Calculated properties

We ran r²SCAN on La6PdAu2N (No. 14) and found that its orbital-resolved DOS at EF for La 5d (eV⁻¹ per La atom) is 0.93, its orbital-resolved DOS at EF for La 4f (eV⁻¹ per La atom) is 0.088, its orbital-resolved DOS at EF for Pd 4d (eV⁻¹ per Pd atom) is 0.11, its orbital-resolved DOS at EF for Au 5d (eV⁻¹ per Au atom) is 0.058 and its orbital-resolved DOS at EF for N 2p (eV⁻¹ per N atom) is 0.077.
When MgCr2Sb2(PO4)4 (No. 2) is calculated with r2SCAN+U, the average Bader volume per Mg atom is 5.0 Å3, the average Bader volume per Cr atom is 12.2 Å3, the average Bader volume per Sb atom is 19.5 Å3, the average Bader volume per P atom is 2.8 Å3 and the average Bader volume per O atom is 15.8 Å3.
We ran PET-MAD-S 1.6 (machine-learned potential) on YRuRhAs2 (No. 119) and found that its lowest ω_opt(Γ) (< 0 if imaginary) is 109.9 1/cm.
We ran r²SCAN on TiMo2Sn (Ama2) and found that its titanium electric field gradient (Vzz) is -1.66 ×10²¹ V/m², its asymmetry parameter of the electric field gradient at Ti is 0.03, its size of the Ti NMR quadrupolar coupling CQ is 9.93 MHz, its highest nuclear quadrupole resonance frequency of titanium is 2.13 MHz, its tin electric field gradient (Vzz) is 1.48 ×10²¹ V/m² and its asymmetry parameter of the electric field gradient at Sn is 0.99.